tetragonal Rb<sub>3</sub>TiOF<sub>5</sub> (I4mm) / r²SCAN shifted to the HSE06 gap / direct absorption edge (α = 1 μm⁻¹) 6.31 eV / calculated blueshift of the absorption onset from the bandgap 0.08 eV / direct absorption edge (α = 10 μm⁻¹) 7.05 eV / α at 589 nm (direct transitions only) 0.00 per μm / ideal solar cell efficiency η (thickness L = 0.5 μm, direct absorption) 0.0 %
rhombohedral Li<sub>2</sub>AcPuO<sub>6</sub> (R-3) / r²SCAN shifted to the HSE06 gap / direct absorption edge (α = 1 μm⁻¹) 3.44 eV / calculated blueshift of the absorption onset from the bandgap 0.07 eV / direct absorption edge (α = 10 μm⁻¹) 3.53 eV / α at 589 nm (direct transitions only) 0.00 per μm / ideal solar cell efficiency η (thickness L = 0.5 μm, direct absorption) 1.5 %
trigonal YAgNiF<sub>6</sub> (P-31c) / r²SCAN+U shifted to the HSE06 gap / direct absorption edge (α = 1 μm⁻¹) 5.49 eV / calculated blueshift of the absorption onset from the bandgap 0.65 eV / direct absorption edge (α = 10 μm⁻¹) 5.62 eV / α at 589 nm (direct transitions only) 0.00 per μm / ideal solar cell efficiency η (thickness L = 0.5 μm, direct absorption) 0.0 %
monoclinic In<sub>2</sub>HfI<sub>2</sub>Cl<sub>4</sub> (C2/m) / r²SCAN+rVV10 shifted to the HSE06 gap / direct absorption edge (α = 1 μm⁻¹) 3.35 eV / calculated blueshift of the absorption onset from the bandgap 0.48 eV / direct absorption edge (α = 10 μm⁻¹) 3.53 eV / α at 589 nm (direct transitions only) 0.00 per μm / ideal solar cell efficiency η (thickness L = 0.5 μm, direct absorption) 1.6 %